compound & symmetry & system & functional & remark & result \\
\hline
Sr2BiBr2 & I4/mmm & - & SevenNet-0 (machine-learned potential) & without LO-TO splitting & top optical phonon 156 cm-1 \\
LiYGa4 & P-6m2 & electrons & HSE06 + SOC & - & Seebeck coefficient at 900 K (doping 1e+18 per cm³) -33 μV/K; Seebeck coefficient at 900 K (doping 1e+19 per cm³) -33 μV/K; Seebeck coefficient at 900 K (doping 1e+20 per cm³) -39 μV/K; Seebeck coefficient at 900 K (doping 1e+21 per cm³) -64 μV/K \\
MgCuZn(211) & Imma & - & r2SCAN & - & adsorption energy of whole NH3 in r2SCAN -0.97 eV \\
Ni5Ge & Cmmm & - & LDA & - & net moment 0.13 μB/atom \\
Ba2GdPaO6 & C2/m & - & r2SCAN & - & electrons per atom (filled shells, Ba 5p) 5.9; band centre from the valence band top (filled shells, Ba 5p) -11.07 eV; electrons per atom (filled shells, Gd 5d) 1.3; band centre from the valence band top (filled shells, Gd 5d) -2.37 eV; electrons per atom (filled shells, Gd 4f) 7.1; band centre from the valence band top (filled shells, Gd 4f) -2.09 eV \\
Ba3PtAu & C2/m & - & r2SCAN & - & states at Fermi level with spin-orbit coupling 0.62 per eV per atom \\
Zn5S4Te & P3m1 & -3% strain along the [1-100] axis, no transverse cell relaxation & r2SCAN & - & theoretical band gap 0.51 eV \\
Ga2TeSe2 & Cc & - & r2SCAN+rVV10 & - & energy of formation -0.57 eV/atom \\